When TaSbF₁₀ (space group P1̄) is calculated with r2SCAN+rVV10 and r2SCAN, the αe is 6.00, the αh is 17.4 and the mean longitudinal optical phonon energy is 40 meV.

When barium dioxide (BaO₂) (space group Pnma) is calculated with r²SCAN, the αe is 5.82 and the mean longitudinal optical phonon energy is 40 meV.